{"compound": "CdSiN2", "space_group": "#156", "method": "PET-OMAD-S (machine-learned potential)", "volume of the conventional unit cell [Å³]": 48.13, "number of formula units Z": 1}
{"compound": "In3AlAsP3", "space_group": "Pmm2", "method": "r2SCAN0+SOC", "conventional cell volume [Å³]": 196.4, "number of formula units Z": 1}
{"compound": "BiBeSiBO6", "space_group": "#29", "method": "r2SCAN+rVV10", "volume of the conventional unit cell [Å³]": 402.4, "number of atoms in the cell": 40}
{"compound": "La2ScAg3Sn4", "space_group": "P-4m2", "method": "DFT-r2SCAN", "unit cell volume [Å³]": 254.6, "number of formula units Z": 1, "volume per atom [Å³]": 25.46}
{"compound": "Al2GeS4", "space_group": "#66", "method": "DFT-r2SCAN", "cell volume V (Z = 4) [Å³]": 586.6}
{"compound": "bismuth oxytelluride", "space_group": "#139", "method": "HISS", "volume of the unit cell (10 atoms) [Å³]": 198.6}
{"compound": "GaS", "space_group": "R-3m", "method": "DFT (LDA)", "unit-cell volume (hexagonal axes) [Å³]": 249.9, "number of formula units Z": 6}
{"compound": "GaAl2P2N", "space_group": "#156", "method": "MS2", "unit cell volume [Å³]": 102.1, "number of formula units Z": 1, "volume per atom [Å³]": 17.01}
{"compound": "Ca4La2SiTe5", "space_group": "#164", "method": "r2SCAN+rVV10", "conventional cell volume [Å³]": 386.0, "number of formula units Z": 1}
{"compound": "Y2Se2Te", "space_group": "Immm", "method": "DFT (LDA)", "volume of the unit cell (Z = 2) [Å³]": 297.7, "volume per atom [Å³]": 29.77}
{"compound": "Rh2Ga2Ge", "space_group": "P-3m1", "method": "DFT-HSE06", "cell volume (Z = 1) [Å³]": 76.93}
{"compound": "rhombohedral KNbO3", "space_group": "R3m", "method": "mBEEF", "unit-cell volume (hexagonal axes) [Å³]": 200.8, "number of formula units Z": 3}
{"compound": "rutile palladium difluoride", "method": "DFT-HSE06", "unit cell volume [Å³]": 85.26, "number of atoms in the cell": 6, "volume per atom [Å³]": 14.21}
{"compound": "CaFeO(AsO4)", "space_group": "#2", "method": "r2SCAN+U", "unit-cell volume (Z = 2) [Å³]": 194.1}
{"compound": "KNa3H4", "space_group": "#221", "method": "CHGNet 0.3.0 (machine-learned potential)", "unit cell volume [Å³]": 125.5, "number of formula units Z": 1}
{"compound": "caesium silver bismuth bromide double perovskite", "method": "PET-OMat-S (machine-learned potential)", "unit cell volume (Z = 4) [Å³]": 1513, "volume per atom [Å³]": 37.82}
{"compound": "RuCuZn2", "space_group": "#131", "method": "DFT-r2SCAN", "unit-cell volume (16 atoms) [Å³]": 208.7}
{"compound": "ZnCr2O4", "space_group": "Fd-3m", "method": "r2SCAN+U", "unit cell volume [Å³]": 577.9, "number of atoms in the cell": 56}
{"compound": "C18H18N2O6", "space_group": "#2", "method": "r2SCAN+rVV10", "cell volume [Å³]": 396.9, "number of atoms in the cell": 44}
{"compound": "TaPd5", "space_group": "P2/m", "method": "DFT-PBEsol", "unit-cell volume [Å³]": 89.15, "number of atoms in the cell": 6}
{"compound": "Mn2Zn5Ga", "space_group": "#55", "method": "DFT-r2SCAN", "unit cell volume [Å³]": 223.8, "number of atoms in the cell": 16}
{"compound": "CaRh6SiAs3", "space_group": "#187", "method": "DFT-r2SCAN", "conventional cell volume [Å³]": 166.9, "number of atoms in the cell": 11}
{"compound": "Pt3Cd", "space_group": "Pm-3m", "method": "DFT-r2SCAN", "unit cell volume [Å³]": 64.24, "number of atoms in the cell": 4, "volume per atom [Å³]": 16.06}
{"compound": "Nb3Cl7", "space_group": "#8", "method": "r2SCAN+rVV10", "volume of the conventional unit cell [Å³]": 956.0, "number of formula units Z": 4}